DFT results

MACE-MPA-0 (machine-learned potential) predicts that Ag8 Cr1 in I4/mmm, no. 139 has a lowest optical phonon at the zone centre (negative if imaginary) of 84.58 cm⁻¹.